Calculated properties

formula & space group & case & method & binding energy (positive if they attract) (P_Si(+1) + H_i(-1) → P_Si–H_i(0)) [eV] & binding energy (positive if they attract) (P_Si(-1) + H_i(-1) → P_Si–H_i(-2)) [eV] \\
\hline
orthorhombic Si$_{2}$N$_{2}$O & Cmc2$_{1}$, No. 36 & P$_{\mathrm{Si}}$-H$_{\mathrm{i}}$ & DFT-r2SCAN & 1.44 & 0.29 \\